Calculated properties

skutterudite rhodium triantimonide
functional: B3LYP
orientation-averaged shear modulus G: 56.4 GPa
isotropic Young's modulus: 139 GPa
polycrystalline Poisson's ratio ν: 0.230
elastic tensor component C11: 172 GPa
elastic tensor component C12: 42.0 GPa
elastic tensor component C13: 42.0 GPa